DFT results

niobium dioxyfluoride (No. 9) was studied in r²SCAN (remark: signs depend on the cell's orientation), where its ions' part of the Pockels coefficient (r11) equals -58.2 pm/V, its ions' part of the Pockels coefficient (r33) equals -30.7 pm/V, its ions' part of the Pockels coefficient (r51) equals -24.7 pm/V, its ions' part of the Pockels coefficient (r21) equals -21.8 pm/V, its ions' part of the Pockels coefficient (r23) equals -15.5 pm/V and its ions' part of the Pockels coefficient (r53) equals -14.2 pm/V.
sillenite-type Bi12GeO20 was studied in r²SCAN (remark: signs depend on the cell's orientation), where its ions' part of the Pockels coefficient (r41) equals -2.59 pm/V.
ZrCoBi (No. 216) was studied in r²SCAN (remark: signs depend on the cell's orientation), where its ions' part of the Pockels coefficient (r41) equals -1.21 pm/V.
La2GeWO8 (No. 82) was studied in r²SCAN (remark: signs depend on the cell's orientation), where its ions' part of the Pockels coefficient (r63) equals -3.38 pm/V, its ions' part of the Pockels coefficient (r41) equals -3.06 pm/V, its ions' part of the Pockels coefficient (r13) equals -1.38 pm/V and its ions' part of the Pockels coefficient (r51) equals -0.56 pm/V.
Within r2SCAN and r2SCAN+rVV10, Al2GeTe4 (No. 82) (remark: signs depend on the cell's orientation) is found to have an ions' part of the Pockels coefficient (r51) of -0.76 pm/V, an ions' part of the Pockels coefficient (r41) of -1.52 pm/V, an ions' part of the Pockels coefficient (r13) of -0.29 pm/V and an ions' part of the Pockels coefficient (r63) of 0.48 pm/V.
Within r2SCAN and r2SCAN+rVV10, γ-InSe (R3m) (remark: signs depend on the cell's orientation) is found to have an ions' part of the Pockels coefficient (r22) of -0.13 pm/V, an ions' part of the Pockels coefficient (r33) of 0.01 pm/V, an ions' part of the Pockels coefficient (r51) of 0.18 pm/V and an ions' part of the Pockels coefficient (r13) of 0.06 pm/V.
3R-tungsten diselenide was studied in r2SCAN and r2SCAN+rVV10 (remark: signs depend on the cell's orientation), where its ions' part of the Pockels coefficient (r33) equals 0.06 pm/V, its ions' part of the Pockels coefficient (r22) equals 0.09 pm/V, its ions' part of the Pockels coefficient (r51) equals 0.01 pm/V and its ions' part of the Pockels coefficient (r13) equals 0.01 pm/V.
Tl2CdSnTe4 (I-42m) was studied in r2SCAN and r2SCAN+rVV10 (remark: signs depend on the cell's orientation), where its ions' part of the Pockels coefficient (r41) equals 2.39 pm/V and its ions' part of the Pockels coefficient (r63) equals -0.23 pm/V.
3R-tungsten disulphide was studied in r2SCAN and r2SCAN+rVV10 (remark: signs depend on the cell's orientation), where its ions' part of the Pockels coefficient (r33) equals 0.05 pm/V, its ions' part of the Pockels coefficient (r22) equals 0.05 pm/V, its ions' part of the Pockels coefficient (r51) equals 0.00 pm/V and its ions' part of the Pockels coefficient (r13) equals 0.00 pm/V.
CaBi2ZrO6 (No. 146) was studied in r²SCAN (remark: signs depend on the cell's orientation), where its ions' part of the Pockels coefficient (r33) equals -11.8 pm/V, its ions' part of the Pockels coefficient (r13) equals -10.5 pm/V, its ions' part of the Pockels coefficient (r51) equals -8.49 pm/V, its ions' part of the Pockels coefficient (r22) equals -6.17 pm/V, its ions' part of the Pockels coefficient (r41) equals -4.13 pm/V and its ions' part of the Pockels coefficient (r11) equals -3.30 pm/V.
Within r²SCAN, Ag4CdSi2S7 (Cc) (remark: signs depend on the cell's orientation) is found to have an ions' part of the Pockels coefficient (r33) of 0.81 pm/V, an ions' part of the Pockels coefficient (r13) of -1.61 pm/V, an ions' part of the Pockels coefficient (r51) of -1.03 pm/V, an ions' part of the Pockels coefficient (r21) of 0.89 pm/V, an ions' part of the Pockels coefficient (r62) of 0.87 pm/V and an ions' part of the Pockels coefficient (r42) of 1.01 pm/V.
Within r²SCAN, Cs2Ba2(CO3)3 (No. 199) (remark: signs depend on the cell's orientation) is found to have an ions' part of the Pockels coefficient (r41) of -0.36 pm/V.